DFT results

Compound & Space group & Theory & Remark & Theoretical bandgap energy [eV] \\
\hline
Yb3Co & Pnma & HSE & - & 0.00 \\
Cs$_{3}$OAt & P6$_{3}$/mmc & HSE & - & 2.54 \\
CaPrMgFeO6 & P21 & HSE & 4f levels left out & 2.52 \\
BiSbO$_{3}$ & P4/nmm & r2SCAN+D4 & - & 0.91 \\